4H-SiC(0001) contacted by NbH₂ | DFT (r2SCAN) | areal energy density of the interface 1.37 J/m²
GaN(000-1) contacted by YH₂ | DFT (r2SCAN) | areal energy density of the interface 0.37 J/m²
6H-SiC(000-1) contacted by TiGa₃ | DFT (r2SCAN) | areal energy density of the interface 1.33 J/m²
Mg2La on 6H-SiC(000-1) | DFT (r2SCAN) | areal energy density of the interface 1.27 J/m²
ZnS(001) contacted by Ti₂Ga | DFT (r2SCAN) | areal energy density of the interface 0.22 J/m²
AlN(0001) contacted by HfRh | DFT (r2SCAN) | areal energy density of the interface 1.71 J/m²
InGaAs₂(001) contacted by Na | DFT (r2SCAN) | areal energy density of the interface -0.75 J/m²
V5Si3 on AlSb(110) | DFT (r2SCAN) | areal energy density of the interface 1.76 J/m²
In₂AsP(110) contacted by VPd₂ | DFT (r2SCAN) | areal energy density of the interface -0.10 J/m²
Dy on SiGe(001) | DFT (r2SCAN) | areal energy density of the interface -2.26 J/m²
AlN(000-1) contacted by Pd₅In₃ | DFT (r2SCAN) | areal energy density of the interface 2.14 J/m²
Si(001) contacted by Zr₂Si, with Mo segregated at the interface | DFT (r2SCAN) | areal energy density of the interface 0.60 J/m²
O-terminated diamond(001) contacted by CaAl₂ | DFT (r2SCAN) | areal energy density of the interface -3.74 J/m²
β-Ga₂O₃(100) contacted by TaIr | DFT (r2SCAN) | areal energy density of the interface 1.20 J/m²
Si(110) contacted by CaSi | DFT (r2SCAN) | areal energy density of the interface 0.565 J/m²
α-Ga₂O₃(0001) contacted by TiRe | DFT (r2SCAN) | areal energy density of the interface -0.59 J/m²
YGa2 on CdZnTe2(110) | DFT (r2SCAN) | areal energy density of the interface 0.22 J/m²
Ge(111) contacted by Zr₃Au | DFT (r2SCAN) | areal energy density of the interface -1.09 J/m²
IrSi on 4H-SiC(000-1) | DFT (r2SCAN) | areal energy density of the interface 1.56 J/m²
GaN(000-1) contacted by Rh₃Se₈ | DFT (r2SCAN) | areal energy density of the interface 1.52 J/m²
AlSb(001) contacted by La | DFT (r2SCAN) | areal energy density of the interface -2.53 J/m²
Si(111) contacted by α-FeSi₂, with As segregated at the interface | DFT (r2SCAN) | areal energy density of the interface 1.32 J/m²
4H-SiC(0001) contacted by Hf₂Pd | DFT (r2SCAN) | areal energy density of the interface 1.26 J/m²
diamond(110) contacted by Na | DFT (r2SCAN) | areal energy density of the interface 4.51 J/m²